First-principles data

At the r2SCAN+rVV10 level, tetragonal PrMo$_{2}$Si$_{2}$C (space group P4/mmm) shows a width of the hyperbolic energy window of 0.00 eV, a chroma √(a*² + b*²) of 6, a lightness L* of 76, a colour coordinate a* of 3, a CIE b* of 5 and a lowest principal plasma energy of 3.72 eV.
According to r²SCAN, orthorhombic CaLaGe$_{3}$ (space group Cmcm) has a width of the hyperbolic energy window of 0.00 eV, a chroma √(a*² + b*²) of 2, a lightness L* of 72.4, a colour coordinate a* of 2, a CIE b* of -1 and a lowest principal plasma energy of 2.18 eV.